Computed values

[r2SCAN+rVV10 with HSE06 band edges] P42/mnm SnO2(110) on F-43m AlP(110): VBO (SnO2 relative to AlP) = -1.94 eV, CBO (SnO2 relative to AlP) = -1.35 eV
[r2SCAN+U] MnCuBi2O6 (space group C2/m, #12): Curie–Weiss θ = 4.5 K
[DFT-r2SCAN] Al2Mg2BaN4 (space group Cm, #8): m_e*[010] = 0.29 mₑ, m_e*[001] = 1.8 mₑ, effective mass of electrons normal to the (100) plane = 2.3 mₑ
[DFT-r2SCAN] Sr2InGaO5 (space group Cmc21), at 300 K: a-axis lattice thermal conductivity = 7.6 W m⁻¹ K⁻¹, κ_L along b = 3.6 W m⁻¹ K⁻¹, κ_L along c = 3.3 W m⁻¹ K⁻¹
[derived from the RPA on the spins' coupling (on r2SCAN+U's orbitals)] MnW(PO4)2 (space group P21/m): ΔE_RPA = E(FM) − E(lowest antiparallel order) = 20 meV per magnetic atom
[DFT-r2SCAN] SnTiPb2O6 (space group P4mm, #99): ΔH_f = -2.04 eV atom⁻¹
[DFT-HSE06] Sr2MgSb2 (space group Cmc21): ΔH_f = -1.07 eV atom⁻¹
[DFT-r2SCAN] In2Rh4NiMg (space group P4/mmm, #123): In 5p electron count per atom (filled states) = 2.3, DOS-weighted average of E − E_F over occupied In 5p states = -3.53 eV
[r2SCAN+rVV10] Fm-3m LiBr(100) on Fm-3m MgS(100): interfacial work of separation = 0.281 J m-2, minimum atom–atom distance between film and substrate = 2.42 Å, interface dipole = 0.129 eV
[r2SCAN+rVV10] CrB-type NiB(010)/monoclinic AlNbO4(001) stack: minimum atom–atom distance between film and substrate = 2.15 Å, interface dipole = 0.93 eV
[DFT-r2SCAN] NiSc3Y3 (space group C2/m, #12): mean Y Bader volume = 24.1 Å³, mean Sc Bader volume = 24.5 Å³, mean Ni Bader volume = 35.4 Å³
[PET-OMAD-S (machine-learned potential)] RuWNbC3 (space group Cm, #8): G_VRH = 182.2 GPa, aggregate Young's modulus Y (VRH) = 459.9 GPa, Poisson's ratio (Voigt–Reuss–Hill average) = 0.262, longitudinal acoustic velocity (polycrystalline average) = 7.148 km/s, aggregate shear-wave velocity V_S = 4.057 km/s, Debye temperature from elastic wave velocities = 616.2 K
[the Boltzmann equation for a metal (on r2SCAN's electron-phonon coupling, with PBEsol's spin-orbit correction)] La3Bi2Te3 (space group I4/mmm): electron mean free path λ at 300 K (r2SCAN, with any SOC correction) = 11.7 nm, ρ_ph(300 K) from r2SCAN with any SOC correction = 27.51 uOhm cm, r2SCAN square-wire resistivity ρ (w = 8 nm, T = 300 K, any SOC correction included) = 46.8 uOhm cm, Drude momentum relaxation time of electrons at 300 K in r2SCAN, with any spin-orbit coupling correction included = 12.2 fs, electrical resistivity anisotropy ratio (max/min) = 112.66, e-ph-limited resistivity at 300 K, minimised over current direction = 18.42 uOhm cm
[r2SCAN+U shifted to the HSE06 gap] Ca3MnO4 (space group Cmmm): refractive index extrapolated to infinite wavelength = 1.88, ε_∞ = 3.53, index of refraction at 589 nm = 1.91, long-wavelength birefringence = 0.004, birefringence value (Δn) at λ = 589 nm = 0.005, Abbe's number = 39
[DFT-r2SCAN] H-phase AlTi2C, neutral Ti monovacancy (V_Ti), Ti-rich: formation energy without structural relaxation = 5.80 eV
[DFT-r2SCAN] Sc3ON (space group R-3, #148), (02-21) facet: γ_surf = 1.39 J m-2